Calculations on HfGa$_3$ (space group Fmmm) with r2SCAN+SOC yield a unit cell volume (Z = 4) of 268.3 Å³ and a volume per atom of 16.77 Å³. Calculations on Ag3ReI2Br6 (space group C2/m) with r2SCAN+rVV10 yield a conventional cell volume of 684.0 Å³ and a number of atoms in the cell of 24. With optB86b-vdW, we obtain for SnHSI (space group C2/m) a cell volume of 400.5 Å³ and a number of formula units Z of 4. With r2SCAN meta-GGA, we obtain for NdCu2Al (space group Pnma) a volume of the conventional unit cell of 293.4 Å³, a number of formula units Z of 4 and a volume per atom of 18.34 Å³. With HSE06+D3, we obtain for TlBiTeSe (space group R3m) a unit cell volume (hexagonal axes) of 366.6 Å³, a number of formula units Z of 3 and a volume per atom of 30.55 Å³. With r2SCAN+rVV10, we obtain for Ba$_2$ThS$_6$ (space group P4$_2$/nmc) a conventional cell volume of 484.0 Å³, a number of formula units Z of 2 and a volume per atom of 26.89 Å³. Calculations on PtPdGe$_4$ (space group P4/mmm) with AM05 yield a volume of the conventional unit cell of 107.7 Å³ and a number of formula units Z of 1. With DFT-LDA, we obtain for Ge$_3$Si (space group P$\bar{4}$m2) a cell volume V of 84.75 Å³, a number of formula units Z of 1 and a volume per atom of 21.19 Å³. With DFT (PBEsol), we obtain for LaNi$_4$Sb$_2$ (space group R$\bar{3}$m) a unit cell volume (hexagonal axes, 21 atoms) of 359.5 Å³ and a volume per atom of 17.12 Å³. Calculations on Ag$_2$Zn$_3$Al$_3$ (space group R32) with HSE06 hybrid DFT yield a volume of the conventional unit cell (hexagonal axes, 24 atoms) of 390.9 Å³ and a volume per atom of 16.29 Å³. Calculations on Ti$_7$CrAl$_{24}$ (space group P4/mmm) with r2SCAN meta-GGA yield a cell volume V of 497.0 Å³ and a number of formula units Z of 1. Calculations on NaLaSeTe (space group R3m) with PET-MAD-S 1.6 (machine-learned potential) yield a unit-cell volume (hexagonal axes, 12 atoms) of 374.8 Å³. With AM05, we obtain for YSc$_2$GaC (space group P4/mmm) a cell volume of 95.38 Å³ and a number of atoms in the cell of 5. With optB88-vdW, we obtain for BeAu$_2$SnS$_4$ (space group I$\bar{4}$) a cell volume (Z = 2) of 340.9 Å³. With r2SCAN meta-GGA, we obtain for YNiAg (space group Cmcm) a volume of the conventional unit cell (12 atoms) of 224.9 Å³. Calculations on LiRuGa$_2$ (space group Fm$\bar{3}$m) with SG4 yield a unit cell volume of 214.0 Å³, a number of atoms in the cell of 16 and a volume per atom of 13.38 Å³.